Calculated properties

r2SCAN+rVV10 with HSE06 band edges run on CsTmS2 (space group R-3m), S vacancy (remark: further charges may be stable) finished: full width at half maximum of the emission band at 300 K for hole capture at charge +1 = 0.46 eV
r2SCAN with HSE06 band edges run on cubic KY3F10, point defect Zr_Y (remark: further charges may be stable) finished: full width at half maximum of the emission band at 300 K for hole capture at charge 0 = 0.77 eV
r2SCAN with HSE06 band edges run on Y6SeO12 (space group R-3), C on O's site, site 18f at 0.03 0.23 0.4 (remark: further charges may be stable) finished: full width at half maximum of the emission band at 300 K for hole capture at charge +3 = 0.68 eV
r2SCAN with HSE06 band edges run on Ruddlesden-Popper SrLa2Al2O7 (space group I4/mmm), Sr vacancy finished: PL FWHM (300 K, electron capture, initial charge -1) = 0.73 eV